Simulation summary

- Cs2SiCl6 (Fm-3m, No. 225): r²SCAN+rVV10 total spin moment 0.00 μB/formula unit
- KRbNaHoF6 (P4/nmm, No. 129): r²SCAN (remark: another spin order may be lower) total spin moment 4.0 μB per formula unit
- Hf3SiO8 (I-42m): r²SCAN total magnetic moment per formula unit 0.00 μB
- YSc4Zr (Amm2): GGA-PBEsol net moment 0.00 μB/formula unit
- Ag2In2Te3Se (C2, No. 5): r²SCAN+rVV10 magnetic moment 0.00 μB/formula unit
- intermetallic FeCo2NiPd (P-1, No. 2): r²SCAN (remark: another spin order may be lower) magnetic moment 7.56 μB per formula unit
- strontium indium chromium oxide (Sr3InCrO6) (R-3c, No. 167): r²SCAN+U magnetic moment 0.00 μB/formula unit
- CrFe3As3 (P21/m): r²SCAN+rVV10 net magnetic moment 0.00 μB/formula unit
- barium lead titanium oxide (Ba2PbTiO6) (P4mm, No. 99): r²SCANh total magnetic moment per formula unit 0.00 μB
- lithium tantalum molybdenum oxide (LiTaMoO6) (P31c, No. 159): r²SCAN total spin moment 0.00 μB per formula unit
- potassium strontium plutonium fluoride (K2SrPuF8) (I-4m2, No. 119): r²SCAN+U total magnetic moment per formula unit 4.00 μB
- copper indium tin oxide (CuIn2SnO6) (P-6m2, No. 187): GGA-PBEsol (remark: another spin order may be lower) magnetic moment per formula unit 1.00 μB